copper manganese indium selenide (CuMnIn<sub>4</sub>Se<sub>8</sub>) (R3m, no. 160) by r²SCAN+rVV10 => energy above the ground-state hull 20 meV/atom, cohesive energy of the solid 3.48 eV atom⁻¹, total density of states (TDOS) at E<sub>F</sub> 0.23 per eV per atom, bare linear specific-heat coefficient γ<sub>b</sub> 7.7 mJ/(mol K²), density 5.89 g/cm^3
intermetallic Ni<sub>5</sub>Pt<sub>4</sub> (C2/m, no. 12) by r2SCAN => energy above the ground-state hull 31 meV/atom, cohesive energy of the solid 5.20 eV atom⁻¹, total density of states (TDOS) at E<sub>F</sub> 1.05 per eV per atom, bare linear specific-heat coefficient γ<sub>b</sub> 22.14 mJ/(mol K²), density 15.35 g/cm^3, ΔH<sub>f</sub> (incl. SOC) -0.087 eV atom⁻¹
potassium zirconium iridium oxide (K<sub>3</sub>ZrIr<sub>2</sub>O<sub>9</sub>) (P6<sub>3</sub>/mmc, no. 194) by r2SCAN => energy above the ground-state hull 11 meV/atom, cohesive energy of the solid 4.98 eV atom⁻¹, total density of states (TDOS) at E<sub>F</sub> 0.40 per eV per atom, bare linear specific-heat coefficient γ<sub>b</sub> 14.2 mJ/(mol K²), density 5.96 g/cm^3, ΔH<sub>f</sub> (incl. SOC) -1.788 eV atom⁻¹
intermetallic ScCuAgGa (F-43m, no. 216) by r2SCAN => energy above the ground-state hull 116 meV/atom, cohesive energy of the solid 3.71 eV atom⁻¹, total density of states (TDOS) at E<sub>F</sub> 0.34 per eV per atom, bare linear specific-heat coefficient γ<sub>b</sub> 3.16 mJ/(mol K²), density 7.40 g/cm^3
intermetallic Cr<sub>2</sub>NiIr<sub>8</sub> (C2/m, no. 12) by r2SCAN => energy above the ground-state hull 80 meV/atom, cohesive energy of the solid 6.35 eV atom⁻¹, total density of states (TDOS) at E<sub>F</sub> 0.92 per eV per atom, bare linear specific-heat coefficient γ<sub>b</sub> 23.9 mJ/(mol K²), density 18.83 g/cm^3, ΔH<sub>f</sub> (incl. SOC) -0.114 eV atom⁻¹
Rb3TlCr2Br9 (P-3m1) by r²SCAN+U+rVV10 => energy above the ground-state hull 63 meV/atom, total density of states (TDOS) at E<sub>F</sub> 0.08 per eV per atom, bare linear specific-heat coefficient γ<sub>b</sub> 2.7 mJ/(mol K²), density 4.33 g/cm^3, ΔH<sub>f</sub> (incl. SOC) -1.336 eV atom⁻¹
intermetallic La<sub>2</sub>Pd<sub>3</sub>ZnAl<sub>4</sub> (P-4m2, no. 115) by r2SCAN => energy above the ground-state hull 33 meV/atom, cohesive energy of the solid 4.38 eV atom⁻¹, total density of states (TDOS) at E<sub>F</sub> 0.77 per eV per atom, bare linear specific-heat coefficient γ<sub>b</sub> 18.2 mJ/(mol K²), density 6.45 g/cm^3
barium strontium gallium silicide (BaSrGaSi) (Amm2, no. 38) by r2SCAN => energy above the ground-state hull 33 meV/atom, cohesive energy of the solid 3.34 eV atom⁻¹, total density of states (TDOS) at E<sub>F</sub> 0.45 per eV per atom, bare linear specific-heat coefficient γ<sub>b</sub> 4.20 mJ/(mol K²), density 4.19 g/cm^3